Crystal & Symmetry & System & Functional & Remark & Conduction-band effective mass [m0] \\
\hline
Y$_{3}$Al$_{3}$Ta$_{2}$O$_{14}$ & C2 & - & mBJ & - & 2.06 \\
ZrOSe & P213 & - & DFT (r2SCAN) & - & 1.10 \\
RbGdSe2 & P63/mmc & - & r²SCAN+rVV10 & - & 0.67 \\
Ga$_{2}$Ge$_{2}$O$_{7}$ & P2$_{1}$/c & - & DFT (r2SCAN) & - & 0.32 \\
LiCdAs & P6$_{3}$mc & - & DFT (r2SCAN) & doubtful: the gap is so narrow that the bands may be inverted & 0.03 \\
LiAlSnPbO$_{6}$ & R3 & - & DFT (PBEsol) & - & 0.30 \\
MgCdZn$_{2}$S$_{4}$ & R3m & - & DFT-LDA & - & 0.18 \\
NaCrCl$_{4}$ & C2/c & - & r²SCAN+U+rVV10 & - & 12.00 \\
Cs2Mo4O13 & P-1 & - & DFT (r2SCAN) & - & 23.00 \\
BaOsTeO6 & P312 & - & DFT (r2SCAN) & - & 1.30 \\
SrAg$_{2}$Te$_{2}$ & I4/mmm & - & DFT (PBEsol) & - & 0.20 \\
SnHgSe$_{2}$ & I$\bar{4}$2d & - & DFT (PBEsol) & doubtful: the gap is so narrow that the bands may be inverted & 0.34 \\
Br$_6$I$_2$In$_3$U & C2/m, #12 & - & r²SCAN+U & - & 0.59 \\
Na2BaCeCl8 & P2/m & - & r²SCAN+rVV10 & - & 17.00 \\
InScGe$_{2}$O$_{7}$ & C2 & constrained to the YScGe$_{2}$O$_{7}$ lattice & DFT (PBEsol) & - & 0.36 \\
B1 rubidium fluoride & - & +2% uniaxial deformation along [001], cell otherwise fixed & DFT (r2SCAN) & - & 0.47 \\
Rb2HgGeO4 & I-4, no. 82 & - & DFT (r2SCAN) & - & 0.44 \\
CsKLaBiSe$_{4}$ & P2/m & - & AM05 & doubtful & 0.30 \\
Ca$_{6}$PbO$_{8}$ & Fm$\bar{3}$m & - & DFT (r2SCAN) & - & 0.45 \\
Sr$_{2}$MgIrO$_{6}$ & Fm$\bar{3}$m & - & DFT (r2SCAN) & - & 0.88 \\
C$_{17}$H$_{10}$ClN$_{3}$O$_{2}$ & P$\bar{1}$ & - & r²SCAN+rVV10 & - & 5.30 \\
KPdF$_{3}$ & Pm$\bar{3}$m & - & DFT (r2SCAN) & - & 1.60 \\
Li$_{6}$S$_{2}$Se & I4/mmm & - & DFT (r2SCAN) & doubtful & 0.39 \\
Na$_{3}$Mg$_{2}$SbO$_{6}$ & C2/m & - & DFT (r2SCAN) & - & 0.42 \\
Mg2SnSe4 & I-42m & - & DFT (r2SCAN) & - & 0.30 \\
K$_{3}$Li$_{2}$CuF$_{8}$ & P$\bar{3}$m1 & - & DFT (r2SCAN) & - & 22.00 \\
bismuth(III) fluoride & Pnma & - & DFT (r2SCAN) & - & 1.80 \\
GdYCF$_{2}$ & P3m1 & - & DFT (r2SCAN) & - & 0.66 \\
Li$_{5}$MnO$_{4}$ & P$\bar{1}$ & - & r²SCAN+U & - & 3.70 \\
Ba$_3$FeS$_6$U & R$\bar{3}$c, #167 & - & r²SCAN+rVV10 & - & 2.30 \\
Fe$_{3}$V$_{2}$W(PO$_{4}$)$_{6}$ & R3 & - & r²SCAN+U & - & 30.00 \\
CsCuF5 & Immm & - & DFT (r2SCAN) & - & 0.81 \\